First-principles data

Q: What does r²SCAN+U give for Na₂LaFeO₆ (space group P2₁/m) (remark: the magnetic order is undecided)?
A: The net magnetic moment is 5.0 μB per formula unit.

Q: What does PBEsol give for CuMn₂InS₄ (space group I-42m)?
A: The net magnetic moment is 0.00 μB per formula unit.

Task: estimate the r2SCAN result for Sr₃Ir₂O₇ (space group P2/c).
Answer: net magnetic moment 0.00 μB per formula unit

Task: estimate the r2SCAN result for PtSe (space group P4₂/mmc).
Answer: net magnetic moment 0.00 μB per formula unit

Q: What does PBEsol+SOC give for LaMnSbO6 (space group P312) (remark: other calculations of this phase find no net moment)?
A: The net magnetic moment is 3.00 μB per formula unit.

Q: What does r2SCAN give for Li2B4O7 (space group Pmn21)?
A: The net magnetic moment is 0.00 μB per formula unit.

Task: estimate the PBE result for TbPdCu₄ (space group F-43m) (remark: 4f moments left out).
Answer: net magnetic moment 0.00 μB per formula unit

Q: What does optB86b-vdW give for GaOF (space group Pnma)?
A: The net magnetic moment is 0.00 μB per formula unit.

Task: estimate the r2SCAN result for ScRuP (space group P-62m).
Answer: net magnetic moment 0.00 μB per formula unit

Task: estimate the r2SCAN result for Na3PaF7 (space group Cm).
Answer: net magnetic moment 1.00 μB per formula unit

Q: What does r2SCAN give for BaZn₃V₂O₈(OH)₂ (space group R-3m)?
A: The net magnetic moment is 0.00 μB per formula unit.

Task: estimate the r2SCAN result for Sc₃Ga₅O₁₂ (space group Ia-3d).
Answer: net magnetic moment 0.00 μB per formula unit

Q: What does r²SCAN+rVV10 give for YPd₃Bi₃ (space group P6₃mc)?
A: The net magnetic moment is 0.00 μB per formula unit.

Task: estimate the rev-vdW-DF2 result for (NO₂)H₃F₄ (space group R3).
Answer: net magnetic moment 0.00 μB per formula unit

Task: estimate the r²SCAN+rVV10 result for LiF₂ (space group Pnnm).
Answer: net magnetic moment 1.00 μB per formula unit

Q: What does PBEsol give for FeIrB (space group Fdd2)?
A: The net magnetic moment is 2.32 μB per formula unit.

Q: What does r2SCAN give for SrLa₁₂Sn₂TcO₂₄ (space group P1) (remark: the magnetic order is undecided)?
A: The net magnetic moment is 3.00 μB per formula unit.

Q: What does r2SCAN give for NaLi₂V₆O₁₂ (space group P-3) (remark: another spin order may be lower)?
A: The net magnetic moment is 9.01 μB per formula unit.

Q: What does r2SCAN give for CaLaAl₃O₇ (space group P2₁)?
A: The net magnetic moment is 0.00 μB per formula unit.

Q: What does HSE06 give for FeNbO4 (space group I41md)?
A: The net magnetic moment is 0.00 μB per formula unit.

Task: estimate the r2SCAN result for W₁₇InAs₂ (space group I-4m2).
Answer: net magnetic moment 0.00 μB per formula unit

Task: estimate the r2SCAN result for PtIn₈Bi₂ (space group P4/mmm).
Answer: net magnetic moment 0.00 μB per formula unit

Task: estimate the r2SCAN result for Hf₄CuN₂ (space group P6₃/mmc).
Answer: net magnetic moment 0.00 μB per formula unit

Task: estimate the SCAN result for Th3P4-type La₃S₄.
Answer: net magnetic moment 0.00 μB per formula unit